OFR2 predicts that ScIrCoIn in F-43m, No. 216 has a cell volume (Z = 4) of 248.5 Å³ and a volume per atom of 15.53 Å³. PBE+U predicts that EuOs<sub>2</sub>Si<sub>2</sub> in Fddd, No. 70 has a cell volume of 781.6 Å³, a number of formula units Z of 8 and a volume per atom of 19.54 Å³. r2SCAN+U predicts that Cs<sub>2</sub>ZnFeO<sub>4</sub> in I-4, No. 82 has a cell volume (Z = 2) of 287.5 Å³ and a volume per atom of 17.97 Å³. SevenNet-l3i5 (machine-learned potential) gives BaAu<sub>2</sub>Ga in R-3m, No. 166 a cell volume (hexagonal axes, 12 atoms) of 319.3 Å³. PET-OMat-S (machine-learned potential) predicts that zirconium titanate in P-42<sub>1</sub>m, No. 113 has a cell volume (12 atoms) of 142.4 Å³. r2SCAN+D4 predicts that Ta<sub>9</sub>S in P4/mmm, No. 123 has a cell volume of 174.1 Å³ and a number of formula units Z of 1. GGA-PBE gives HZO in Pc, No. 7 a cell volume of 143.1 Å³ and a number of atoms in the cell of 12. r2SCAN+rVV10 predicts that Ba(OH)Br·4H<sub>2</sub>O in P-1, No. 2 has a cell volume of 355.5 Å³ and a number of formula units Z of 2.